Crystal & Symmetry & Functional & Result & expt. \\
\hline
intermetallic Nb$_3$Mo & Cmmm & DFT-r2SCAN & density 8.97 g/cm³; cohesive energy 6.27 eV/atom; states at Fermi level 0.95 per eV per atom & - \\
β-tantalum oxynitride & P2$_1$/c & DFT-r2SCAN & density 10.95 g/cm³; energy above competing phases -53 meV/atom; cohesive energy 7.37 eV/atom & - \\
LiPHF5 & P-1 & DFT-r2SCAN & density 2.54 g/cm³; energy above competing phases 29 meV/atom; cohesive energy 3.97 eV/atom & - \\
intermetallic Ti$_3$Sn & Fm$\bar{3}$m & DFT-r2SCAN & density 6.07 g/cm³; cohesive energy 4.58 eV/atom; states at Fermi level 0.426 per eV per atom & Ti3Sn (P63/mmc): density = 6 g/cm³ \\
NdTiN$_2$ (neodymium titanium nitride) & R$\bar{3}$m & DFT-PBE & density 7.14 g/cm³; energy above competing phases 174 meV/atom; states at Fermi level 0.31 per eV per atom & - \\
BaAg2C3S2 & P-3m1 & r2SCAN+rVV10 & density 5.17 g/cm³; energy above competing phases 53 meV/atom; cohesive energy 5.34 eV/atom; states at Fermi level 0.00 per eV per atom & - \\
U$_2$WC$_3$ (uranium tungsten carbide) & P6$_3$/mmc & DFT-r2SCAN & density 14.80 g/cm³; cohesive energy 7.19 eV/atom; states at Fermi level 0.41 per eV per atom & - \\
IrBe$_2$B$_2$ (iridium beryllium boride) & I4/mmm & DFT-PBE & density 9.08 g/cm³; energy above competing phases 420 meV/atom; cohesive energy 5.35 eV/atom; states at Fermi level 0.27 per eV per atom & - \\
intermetallic BaPd$_2$Pb$_2$ & I4/mmm & DFT-r2SCAN & density 9.34 g/cm³; cohesive energy 3.74 eV/atom; states at Fermi level 0.65 per eV per atom & - \\
K$_2$Ni$_3$S$_2$ (potassium nickel sulfide) & R$\bar{3}$m & DFT-r2SCAN & density 3.21 g/cm³; energy above competing phases 147 meV/atom; cohesive energy 3.67 eV/atom; states at Fermi level 0.32 per eV per atom & - \\
epsilon-vanadyl phosphate & Cc & r2SCAN+rVV10 & density 3.39 g/cm³; energy above competing phases 5 meV/atom; cohesive energy 5.72 eV/atom & - \\
LiMnRuBr$_6$ (lithium manganese ruthenium bromide) & P$\bar{1}$ & r2SCAN+U+rVV10 & density 4.78 g/cm³; energy above competing phases 34 meV/atom & - \\
Fe$_3$AlH (iron aluminum hydride) & Pm$\bar{3}$m & DFT-r2SCAN & density 6.40 g/cm³; cohesive energy 4.10 eV/atom; states at Fermi level 0.449 per eV per atom & - \\
intermetallic VRuBe$_2$ & Fm$\bar{3}$m & DFT-r2SCAN & density 6.63 g/cm³; cohesive energy 4.79 eV/atom; states at Fermi level 0.41 per eV per atom & - \\
Cs$_2$NaFe$_3$O$_6$ (cesium sodium iron oxide) & P2$_1$ & DFT-r2SCAN & density 4.54 g/cm³; cohesive energy 4.55 eV/atom & - \\
cubic GeTe & Fm-3m & r2SCAN+rVV10 & density 6.33 g/cm³; cohesive energy 3.30 eV/atom & density = 5.97 g/cm³ (NaCl type, solid at the melting point); GeTe (R3m): cohesive energy = 589 kJ/mol, or 3.05 eV per atom (heats of formation) \\